Crystal & Space group & Functional & Remark & Result \\
\hline
triclinic Ca$_{16}$MnZr$_{15}$O$_{48}$ & P$\bar{1}$ & r2SCAN0 & the magnetic order is undecided & largest atomic moment 2.73 μB; magnetisation 0.03 T \\
cubic Ca$_{3}$LaIr & Pm$\bar{3}$m & r2SCAN & the magnetic order is undecided & largest atomic moment 0.05 μB; magnetisation 0.01 T; size of the spin polarisation at Fermi level 8 %; lead of parallel spins over the best other order 0.0 meV per magnetic atom \\
triclinic La$_{2}$FeTe$_{4}$ & P$\bar{1}$ & r2SCAN+rVV10 & - & largest atomic moment 3.32 μB; magnetisation 0.00 T; lead of parallel spins over the best other order -39 meV per magnetic atom \\
rhombohedral Cu$_{3}$Mn$_{3}$S$_{8}$ & R$\bar{3}$m & r2SCAN & - & largest atomic moment 3.21 μB; magnetisation 0.40 T; size of the spin polarisation at Fermi level 64 %; lead of parallel spins over the best other order 38 meV per magnetic atom \\
triclinic TiTaS$_{6}$ & P$\bar{1}$ & r2SCAN & - & largest atomic moment 0.36 μB; magnetisation 0.00 T; lead of parallel spins over the best other order -27 meV per magnetic atom \\
L10 NiCu & P4/mmm & r2SCAN & - & largest atomic moment 0.37 μB; magnetisation 0.19 T; size of the spin polarisation at Fermi level 57 %; lead of parallel spins over the best other order 7 meV per magnetic atom \\
Ti2MnC2H & P4/nmm & r2SCAN & - & largest atomic moment 3.03 μB; magnetisation 0.72 T; size of the spin polarisation at Fermi level 30 %; lead of parallel spins over the best other order 25 meV per magnetic atom \\
rhombohedral Ca$_{2}$Ni$_{17}$ & R$\bar{3}$m & r2SCAN & - & largest atomic moment 0.74 μB; magnetisation 0.51 T; size of the spin polarisation at Fermi level 67 %; lead of parallel spins over the best other order 51 meV per magnetic atom \\
tetragonal Co$_{2}$O(PO$_{4}$) & P4$_{1}$22 & r2SCAN & - & largest atomic moment 2.77 μB; magnetisation 0.00 T; lead of parallel spins over the best other order -125 meV per magnetic atom \\
triclinic GaZrO$_{4}$ & P1 & r2SCAN & - & largest atomic moment 0.59 μB; magnetisation 0.03 T; lead of parallel spins over the best other order -1 meV per magnetic atom \\
trigonal W$_{2}$NiCu & P$\bar{3}$ & r2SCAN & the magnetic order is undecided & largest atomic moment 0.50 μB; magnetisation 0.00 T; size of the spin polarisation at Fermi level 0.00 %; lead of parallel spins over the best other order -1 meV per magnetic atom \\
Ag2CuSeO4 & P-1 & r2SCAN+rVV10 & - & largest atomic moment 0.59 μB; magnetisation 0.00 T; lead of parallel spins over the best other order -51 meV per magnetic atom \\